crystal & space group & method & energy to give off solid S by the RPA [eV per S atom] \\
\hline
Zn$_3$Al$_2$S$_6$ & R3, No. 146 & the RPA on a reaction (on r2SCAN's orbitals) & 1.84 \\